compound & symmetry & theory & result \\
\hline
TiO2(110) (P4_2/mnm) on cubic BaZrO3(110), lattice match 2 & - & r2SCAN+rVV10 with HSE06 band edges & E_v(TiO2) - E_v(BaZrO3) -0.0260 eV; E_c(TiO2) - E_c(BaZrO3) -1.33 eV \\
CsRbPtCl4Br2 & I-4m2, No. 119 & HSE06 & E_form -1.32 eV atom⁻¹ \\